Calculated properties

compound; space group; system; functional; remark; result
Rh3CuIn4; I4/mmm; -; r2SCAN; -; "imaginary dielectric function ε_2 (interband only) at 0.5 eV 70; imaginary dielectric function ε_2 (interband only) at 0.75 eV 32; imaginary dielectric function ε_2 (interband only) at 1 eV 29; imaginary dielectric function ε_2 (interband only) at 1.25 eV 18; imaginary dielectric function ε_2 (interband only) at 1.5 eV 15; imaginary dielectric function ε_2 (interband only) at 2 eV 11"
PtIn2(110) (Fm-3m)/ScPdSb(110) (F-43m); -; -; r2SCAN+rVV10; this method failed a lab check: work of separation; work of separation (WoS) 2.36 J m-2
Y3As2Se; Immm; (010) surface; r2SCAN; -; E_surf 0.70 J m-2
HfSiO4(101) (I4_1/amd)/MgB9N(01-15) (R-3m) heterojunction; -; -; r2SCAN+rVV10 with HSE06 band edges; -; "ΔE_v (HfSiO4 relative to MgB9N) -2.38 eV; ΔE_c (HfSiO4 relative to MgB9N) 2.56 eV"